First-principles data

SnSbSe2F (C2/m, monoclinic) by HSE06+D3 => unit cell volume 460.4 Å³, number of atoms in the cell 20, volume per atom 23.02 Å³
MoEr2O6 (C2/c, monoclinic) by HSE06 hybrid DFT => conventional cell volume 892.1 Å³, number of atoms in the cell 72
Ga3ZnCo4 (R-3m, rhombohedral) by r2SCAN meta-GGA => unit cell volume (hexagonal axes) 274.8 Å³, number of formula units Z 3
ordered Sc3Zr0.5Ti0.5 (Pmm2, orthorhombic) by MACE-MPA-0 (machine-learned potential) => volume of the unit cell 181.0 Å³, number of atoms in the cell 8
Th2PuS3 (C2/m) by r2SCAN meta-GGA => unit cell volume 554.2 Å³, number of formula units Z 4
Pd7IrNi2 (P4/mmm, tetragonal) by r2SCAN meta-GGA => volume of the conventional unit cell 140.3 Å³, number of atoms in the cell 10, volume per atom 14.03 Å³
Hf3NbN4 (C2/m) by PET-OMAD-S (machine-learned potential) => volume of the unit cell 178.8 Å³, number of atoms in the cell 16
GaRuMn3Sb5 (P3m1, trigonal) by r2SCAN+rVV10 => unit cell volume (Z = 8) 1737 Å³
AgSbBr4 (P2/c, monoclinic) by r2SCAN+rVV10 => unit cell volume 368.8 Å³, number of atoms in the cell 12, volume per atom 30.73 Å³
Ga2GeSiO7 (Cm, monoclinic) by DFT (PBE) (remark: doubtful: it relaxed to a cell whose proportions differ from the given one's by over 8%) => cell volume V 253.9 Å³, number of formula units Z 2
Cs3TbY2S6 (C2/m) by r2SCAN+rVV10 => cell volume 689.0 Å³, number of atoms in the cell 24, volume per atom 28.71 Å³
Al6Se5S (Cm) by PET-OMat-S+D3(BJ) (machine-learned potential) => cell volume (24 atoms) 576.0 Å³
BaCu2SnS4 (I222) by HSE06 hybrid DFT => volume of the unit cell 391.4 Å³, number of formula units Z 2
Au3Na2KSbAs (R3m, rhombohedral) by PET-OMat-S+D3(BJ) (machine-learned potential) => unit cell volume (hexagonal axes) 581.3 Å³, number of atoms in the cell 24
melilite-type ZnBa2Ge2OS6 by r2SCAN+rVV10 => volume of the unit cell 591.8 Å³, number of formula units Z 2, volume per atom 24.66 Å³
SnRhMg3 (Cmcm, orthorhombic) by r2SCAN meta-GGA => unit cell volume 388.2 Å³, number of formula units Z 4, volume per atom 19.41 Å³
Pt2TiLaGe2 (P-3m1, trigonal) by rev-vdW-DF2 => cell volume V (6 atoms) 114.8 Å³, volume per atom 19.13 Å³
TiTaC2 (P4/mmm) by DFT (PBE) => unit cell volume (Z = 1) 43.01 Å³
ordered Cs0.5Rb0.5Br (P4/mmm, tetragonal) by PBE+D3(BJ) => unit cell volume 151.8 Å³, number of atoms in the cell 4
In4TlI5 (Immm, orthorhombic) by PET-MAD-S 1.6 (machine-learned potential) => unit-cell volume (Z = 2) 844.1 Å³, volume per atom 42.20 Å³
InScGaN3 (Imm2, orthorhombic) by PET-OMAD-S (machine-learned potential) => conventional cell volume 133.6 Å³, number of atoms in the cell 12
Sn2In2Y (Cmcm, orthorhombic) by r2SCAN meta-GGA => volume of the unit cell (Z = 4) 520.2 Å³
Pt2Ge3 (Pnma) by r2SCAN meta-GGA => unit cell volume 352.4 Å³, number of formula units Z 4, volume per atom 17.62 Å³
VTa2N3 (P-6, hexagonal) by PET-OMAD-S (machine-learned potential) => cell volume V (Z = 1) 63.17 Å³, volume per atom 10.53 Å³